Computed values

CuScSe2 (space group #14) | r²SCAN | n(Cu 3d) per atom summed over filled states 9.7 | centre of gravity of the occupied Cu 3d states with respect to the top of the valence band -2.31 eV | n(Sc 3d) per atom summed over filled states 1.7 | n(Se 4p) per atom summed over filled states 4.8 | centre of gravity of the occupied Se 4p states with respect to the top of the valence band -3.45 eV
ordered ScSb0.5P0.5 (space group #166) | r²SCAN | n(P 3p) per atom summed over filled states 4.1 | EF-referenced center of mass of the occupied P 3p partial DOS -3.00 eV
AsF3 (space group #33) | r²SCAN+rVV10 | n(As 4s) per atom summed over filled states 1.6 | centre of gravity of the occupied As 4s states with respect to the top of the valence band -5.92 eV | n(As 4p) per atom summed over filled states 1.3 | centre of gravity of the occupied As 4p states with respect to the top of the valence band -3.80 eV | n(F 2p) per atom summed over filled states 5.5 | centre of gravity of the occupied F 2p states with respect to the top of the valence band -3.39 eV
ScHf2Zr3N6 (space group #12) | r²SCAN | n(N 2p) per atom summed over filled states 4.2 | EF-referenced center of mass of the occupied N 2p partial DOS -5.31 eV
ordered CsSe0.5S0.5 (space group #14) | r²SCAN+rVV10 | n(Cs 5p) per atom summed over filled states 6.0 | centre of gravity of the occupied Cs 5p states with respect to the top of the valence band -8.67 eV | n(Se 4p) per atom summed over filled states 4.7 | centre of gravity of the occupied Se 4p states with respect to the top of the valence band -1.77 eV | n(S 3p) per atom summed over filled states 4.9 | centre of gravity of the occupied S 3p states with respect to the top of the valence band -1.94 eV
KGdP4O12 (space group #15) | r²SCAN | n(P 3p) per atom summed over filled states 1.1 | centre of gravity of the occupied P 3p states with respect to the top of the valence band -5.74 eV | n(O 2p) per atom summed over filled states 5.0 | centre of gravity of the occupied O 2p states with respect to the top of the valence band -2.86 eV
BaAgSeI (space group R-3m) | r²SCAN+rVV10 | n(I 5p) per atom summed over filled states 5.7 | centre of gravity of the occupied I 5p states with respect to the top of the valence band -1.54 eV
MgZr3Ru2 (space group P4/mmm) | r²SCAN | n(Zr 4d) per atom summed over filled states 3.1 | EF-referenced center of mass of the occupied Zr 4d partial DOS -2.30 eV | n(Ru 4d) per atom summed over filled states 7.4 | EF-referenced center of mass of the occupied Ru 4d partial DOS -2.75 eV